CsCl-type InLa (space group Pm-3m)
functional: GGA-PBEsol
mean linear thermal expansivity at 300 K: 11.97 10⁻⁶/K
thermodynamic Grüneisen parameter γth at 300 K: 1.394
constant-pressure heat capacity at 300 K: 50.66 J/(mol K)
standard entropy at 298.15 K: 99.30 J/(mol K)

Ga4BiAs3 (space group P-43m)
functional: r2SCAN+rVV10
S_vib(50 K): 38.4 J/(mol K)
S_vib(100 K): 104.0 J/(mol K)
S_vib(200 K): 210.4 J/(mol K)
S_vib(298 K): 283.2 J/(mol K)
S_vib(600 K): 418.4 J/(mol K)
S_vib(1000 K): 519.2 J/(mol K)

La2YbPdPt2Sn3 (space group Amm2)
functional: r²SCAN
distance to the convex hull: 5 meV per atom
cohesive energy Ec: 4.98 eV atom⁻¹
electronic density of states at the Fermi level N(EF): 0.69 per eV per atom
γ_bare: 14.58 mJ/(mol K²)
mass per unit volume: 10.37 g cm⁻³
heat of formation with spin-orbit effects included: -1.062 eV atom⁻¹

In8Ga3Bi2 (space group C2/m)
functional: r²SCAN
distance to the convex hull: 88 meV per atom
cohesive energy Ec: 2.42 eV atom⁻¹
electronic density of states at the Fermi level N(EF): 0.42 per eV per atom
γ_bare: 12.7 mJ/(mol K²)
mass per unit volume: 7.51 g cm⁻³
heat of formation with spin-orbit effects included: 0.061 eV atom⁻¹

Ba7Ir(BO3)6 (space group R-3)
functional: r²SCAN
S_vib(50 K): 80 J/(mol K)
S_vib(100 K): 227 J/(mol K)
S_vib(200 K): 490 J/(mol K)
S_vib(298 K): 691 J/(mol K)
S_vib(600 K): 1130 J/(mol K)
S_vib(1000 K): 1504 J/(mol K)

MnAl2Ge (space group Cmcm)
functional: PBEsol+DMFT
linear specific heat coefficient γ: 10.068 mJ/(mol K²)

YRhOsS5 (space group C2/m)
functional: PET-MAD, harmonic, at constant volume, on a structure that the potential relaxed and DFT didn't
harmonic vibrational heat capacity at T = 298 K using a machine-learning force field (MLFF): 176.8 J/(mol K)

NbW3S8 (space group R-3m)
functional: PBEsol+DMFT
linear specific heat coefficient γ: 7.03 mJ/(mol K²)